Formula & Symmetry & Theory & Result \\
\hline
tetragonal Zr$_{2}$Nb$_{2}$Au & I4/mmm & DFT (r2SCAN) & interband ε2 (0.5 eV) 99; interband ε2 (0.75 eV) 75; interband ε2 (1 eV) 45; interband ε2 (1.25 eV) 27; interband ε2 (1.5 eV) 31; interband ε2 (2 eV) 26 \\
fluorite-type CoSi$_{2}$ & - & DFT (r2SCAN) & interband ε2 (0.5 eV) 33; interband ε2 (0.75 eV) 25; interband ε2 (1 eV) 7.6; interband ε2 (1.25 eV) 3.9; interband ε2 (1.5 eV) 3.0; interband ε2 (2 eV) 3.4 \\
Ni10Ga6B & P-31m & DFT (r2SCAN) & interband ε2 (0.5 eV) 47; interband ε2 (0.75 eV) 28; interband ε2 (1 eV) 33; interband ε2 (1.25 eV) 30; interband ε2 (1.5 eV) 23; interband ε2 (2 eV) 15 \\
hexagonal ScRhZn & P-62m & DFT (r2SCAN) & interband ε2 (0.5 eV) 84; interband ε2 (0.75 eV) 61; interband ε2 (1 eV) 33; interband ε2 (1.25 eV) 34; interband ε2 (1.5 eV) 26; interband ε2 (2 eV) 13 \\
monoclinic Pa$_{5}$Zr & C2/m & DFT (r2SCAN) & interband ε2 (3 eV) 19; interband ε2 (5 eV) 10 \\
orthorhombic Pd$_{3}$Au$_{2}$Zn & Cmmm & DFT (r2SCAN) & interband ε2 (0.5 eV) 19; interband ε2 (0.75 eV) 25; interband ε2 (1 eV) 33; interband ε2 (1.25 eV) 36; interband ε2 (1.5 eV) 29; interband ε2 (2 eV) 17 \\
PdPtGe2 & Pmc21 & DFT (r2SCAN) & interband ε2 (0.5 eV) 47; interband ε2 (0.75 eV) 44; interband ε2 (1 eV) 26; interband ε2 (1.25 eV) 22; interband ε2 (1.5 eV) 23; interband ε2 (2 eV) 22 \\
Sc8As3P3S & R-3m & DFT (r2SCAN) & interband ε2 (0.5 eV) 44; interband ε2 (0.75 eV) 20; interband ε2 (1 eV) 11; interband ε2 (1.25 eV) 14; interband ε2 (1.5 eV) 14; interband ε2 (2 eV) 11 \\
orthorhombic ScRu$_{2}$Al & Imm2 & DFT (r2SCAN) & interband ε2 (3 eV) 18; interband ε2 (5 eV) 14 \\
Ca3Rh9Sn3Si2 & P-62m & DFT (r2SCAN) & interband ε2 (3 eV) 9.8; interband ε2 (5 eV) 8.0 \\
tetragonal W$_{2}$Ru$_{5}$AlB$_{2}$ & P4/mbm & DFT (r2SCAN) & interband ε2 (0.5 eV) 33; interband ε2 (0.75 eV) 20; interband ε2 (1 eV) 14; interband ε2 (1.25 eV) 25; interband ε2 (1.5 eV) 31; interband ε2 (2 eV) 28 \\
orthorhombic BaRh$_{2}$Sn$_{3}$ & Cmcm & DFT (r2SCAN) & interband ε2 (0.5 eV) 59; interband ε2 (0.75 eV) 37; interband ε2 (1 eV) 31; interband ε2 (1.25 eV) 23; interband ε2 (1.5 eV) 19; interband ε2 (2 eV) 13 \\
NiPtZn2 & P4/mmm & DFT (r2SCAN) & interband ε2 (0.5 eV) 20; interband ε2 (0.75 eV) 17; interband ε2 (1 eV) 16; interband ε2 (1.25 eV) 21; interband ε2 (1.5 eV) 20; interband ε2 (2 eV) 16 \\
monoclinic PdPtIn & P2$_{1}$/m & DFT (r2SCAN) & interband ε2 (3 eV) 9.1; interband ε2 (5 eV) 6.0 \\
monoclinic TiPd$_{2}$CuAu & P2$_{1}$/m & DFT (r2SCAN) & interband ε2 (3 eV) 26; interband ε2 (5 eV) 5.9 \\
triclinic Bi$_{2}$Pd$_{3}$RhO$_{8}$ & P-1 & DFT (r2SCAN) & interband ε2 (0.5 eV) 5.3; interband ε2 (0.75 eV) 3.0; interband ε2 (1 eV) 2.6; interband ε2 (1.25 eV) 1.9; interband ε2 (1.5 eV) 2.4; interband ε2 (2 eV) 4.7 \\
MgRu2Ga2 & P4/mbm & DFT (r2SCAN) & interband ε2 (0.5 eV) 26; interband ε2 (0.75 eV) 58; interband ε2 (1 eV) 38; interband ε2 (1.25 eV) 29; interband ε2 (1.5 eV) 24; interband ε2 (2 eV) 14 \\
Zn2Sn & Imm2 & DFT (r2SCAN) & interband ε2 (3 eV) 15; interband ε2 (5 eV) 2.7 \\
cubic Sc$_{6}$Zn$_{2}$ON & Fm-3m & DFT (r2SCAN) & interband ε2 (0.5 eV) 7.1; interband ε2 (0.75 eV) 16; interband ε2 (1 eV) 16; interband ε2 (1.25 eV) 16; interband ε2 (1.5 eV) 15; interband ε2 (2 eV) 20 \\
tetragonal TiFe$_{2}$Ir & P4/mmm & DFT (r2SCAN) & interband ε2 (3 eV) 22; interband ε2 (5 eV) 8.4 \\
orthorhombic Sc$_{4}$AsSe$_{3}$ & Cmmm & DFT (r2SCAN) & interband ε2 (0.5 eV) 48; interband ε2 (0.75 eV) 16; interband ε2 (1 eV) 6.0; interband ε2 (1.25 eV) 3.8; interband ε2 (1.5 eV) 2.8; interband ε2 (2 eV) 2.3 \\
rhombohedral ZnGa$_{12}$Al$_{6}$ & R-3 & DFT (r2SCAN) & interband ε2 (0.5 eV) 229; interband ε2 (0.75 eV) 131; interband ε2 (1 eV) 85; interband ε2 (1.25 eV) 56; interband ε2 (1.5 eV) 40; interband ε2 (2 eV) 23 \\
cubic YCu & Pm-3m & DFT (r2SCAN) & interband ε2 (3 eV) 6.4; interband ε2 (5 eV) 8.7 \\
tetragonal Ca$_{2}$Pd$_{4}$AuSb$_{3}$ & P-4m2 & DFT (r2SCAN) & interband ε2 (3 eV) 6.6; interband ε2 (5 eV) 6.4 \\
tetragonal Pd$_{15}$PtSn$_{4}$ & P4/mmm & DFT (r2SCAN) & interband ε2 (3 eV) 12; interband ε2 (5 eV) 5.9 \\
tetragonal MgNiGe$_{2}$ & P4/nmm & DFT (r2SCAN) & interband ε2 (0.5 eV) 24; interband ε2 (0.75 eV) 24; interband ε2 (1 eV) 34; interband ε2 (1.25 eV) 18; interband ε2 (1.5 eV) 15; interband ε2 (2 eV) 18 \\
rhombohedral Y$_{2}$Zr$_{3}$Zn$_{2}$ & R3m & DFT (r2SCAN) & interband ε2 (3 eV) 16; interband ε2 (5 eV) 6.7 \\
rhombohedral Y$_{5}$Hf$_{3}$N$_{8}$ & R-3m & DFT (r2SCAN) & interband ε2 (3 eV) 1.6; interband ε2 (5 eV) 4.2 \\
LaPd2Al8 & C2/m & DFT (r2SCAN) & interband ε2 (0.5 eV) 70; interband ε2 (0.75 eV) 54; interband ε2 (1 eV) 41; interband ε2 (1.25 eV) 37; interband ε2 (1.5 eV) 31; interband ε2 (2 eV) 25 \\
cubic Ta$_{3}$CuAl$_{2}$C & Fd-3m & DFT (r2SCAN) & interband ε2 (3 eV) 14; interband ε2 (5 eV) 11 \\
hexagonal Pt & P6$_{3}$/mmc & DFT (r2SCAN) & interband ε2 (3 eV) 12; interband ε2 (5 eV) 4.6 \\
ScPd4Pt & Cmmm & DFT (r2SCAN) & interband ε2 (3 eV) 15; interband ε2 (5 eV) 6.8 \\